First-principles data

At the r2SCAN+rVV10 level, Pnma InSbS₃(001) covered by Im-3m Nb(110) shows a shortest interfacial contact distance of 2.40 Å and an interface dipole potential of 0.10 eV.
According to r2SCAN+rVV10, I4/mmm Sr₄As₂O(001) covered by Pm-3m Sc₃InN(100) has a shortest interfacial contact distance of 2.67 Å and an interface dipole potential of 1.39 eV.
According to r2SCAN+rVV10, Fm-3m Al(111) on I41/amd ScPO4(110) has a shortest interfacial contact distance of 1.94 Å and an interface dipole potential of 0.02 eV.
At the r2SCAN+rVV10 level, Ama2 Sr₂GeSe₄(100) covered by R-3c LaCuO₃(11-20) shows a shortest interfacial contact distance of 1.80 Å and an interface dipole potential of 2.69 eV.
According to r2SCAN+rVV10, P-43m Cu₃NbS₄(110) covered by Pm-3m TiRu(110) has a shortest interfacial contact distance of 2.38 Å.
According to r2SCAN+rVV10, F-43m CdS(100) covered by P-62m TaN(11-20) has a shortest interfacial contact distance of 2.36 Å.
At the r2SCAN+rVV10 level, I4/mmm MoSi2(001) on Pnma GdScO3(001) shows a shortest interfacial contact distance of 1.69 Å and an interface dipole potential of 1.84 eV.
At the r2SCAN+rVV10 level, F-43m BeSe(110) covered by Fm-3m PtIn₂(110) shows a shortest interfacial contact distance of 2.46 Å and an interface dipole potential of 0.11 eV.
According to r2SCAN+rVV10, I-42d AgGaTe₂(101) covered by R-3m Bi₃Se₄(0001) has a shortest interfacial contact distance of 2.82 Å and an interface dipole potential of -0.0941 eV.
At the r2SCAN+rVV10 level, F-43m GaSb(110) covered by Pnnm Pd₂B(010) shows a shortest interfacial contact distance of 2.38 Å and an interface dipole potential of 0.0286 eV.
At the r2SCAN+rVV10 level, Immm RbO(011) covered by P6₃/mmc La(0001) shows a shortest interfacial contact distance of 2.26 Å and an interface dipole potential of 3.32 eV.
According to r2SCAN+rVV10, Fm-3m PbSe(100) covered by Pm-3m HoRh(110) has a shortest interfacial contact distance of 2.56 Å.
According to r2SCAN+rVV10, I4/mmm Rb₂HgO₂(001) covered by P2₁/m MoTe₂(001) has a shortest interfacial contact distance of 3.60 Å and an interface dipole potential of 1.67 eV.
According to r2SCAN+rVV10, C2/m Ga₂O₃(100) covered by Pm-3m NbO(100) has a shortest interfacial contact distance of 2.13 Å and an interface dipole potential of -0.59 eV.
According to r2SCAN+rVV10, P-3m1 Ge₂As₂Te₅(0001) covered by Cmcm YGe(001) has a shortest interfacial contact distance of 2.88 Å and an interface dipole potential of -1.29 eV.
According to r2SCAN+rVV10, P4/nmm LaOF(101) covered by I4/mmm La₂BiO₂(101) has a shortest interfacial contact distance of 2.40 Å and an interface dipole potential of -0.27 eV.
At the r2SCAN+rVV10 level, R-3m Bi₂Te₂Se(0001) covered by Fm-3m Au(111), lattice match 2 shows a shortest interfacial contact distance of 2.91 Å and an interface dipole potential of 0.877 eV.
According to r2SCAN+rVV10, P-3m1 HfS₂(0001) covered by P4/mmm MnPt(110) has a shortest interfacial contact distance of 2.41 Å and an interface dipole potential of -0.75 eV.
According to r2SCAN+rVV10, C2/m SrBi₂O₄(100) covered by I4₁md NbP(101) has a shortest interfacial contact distance of 1.81 Å and an interface dipole potential of 1.86 eV.
According to r2SCAN+rVV10, Fm-3m Ag(111) on Fm-3m Rb2S(111) has a shortest interfacial contact distance of 3.28 Å and an interface dipole potential of 1.73 eV.
At the r2SCAN+rVV10 level, P4₂/mnm GeO₂(100) covered by P6/mmm ThNi₂(10-10) shows a shortest interfacial contact distance of 1.88 Å and an interface dipole potential of -1.46 eV.
At the r2SCAN+rVV10 level, Fd-3m LiZn(100) on I41/a HfGeO4(001) shows a shortest interfacial contact distance of 1.85 Å and an interface dipole potential of -0.52 eV.
At the r2SCAN+rVV10 level, P4₃2₁2 ZnP₂(001) covered by P4₁2₁2 SiO₂(100), lattice match 2 shows a shortest interfacial contact distance of 1.85 Å.
At the r2SCAN+rVV10 level, Pnnm FeP₂(101) covered by P4₂/n Zr₃Ge(100) shows a shortest interfacial contact distance of 2.47 Å and an interface dipole potential of -1.25 eV.